compound & space group & case & method & result \\
\hline
ZnSnSb$_2$ (zinc tin antimonide) & I$\bar{4}$2d & start: HSE06 & G0W0 from HSE06 with spin-orbit coupling & energy margin of the topological classification (G0W0) 0.39 eV; E$_{inv}$ (G0W0, negative for inverted bands) 0.39 eV \\
NaSrCd$_2$GeBi & P2$_1$/m & start: HSE06 & G0W0 from HSE06 with spin-orbit coupling & energy margin of the topological classification (G0W0) 0.50 eV; E$_{inv}$ (G0W0, negative for inverted bands) -0.50 eV; lasting inversion energy E$_{inv}$ at the G_0W_0 level -0.50 eV \\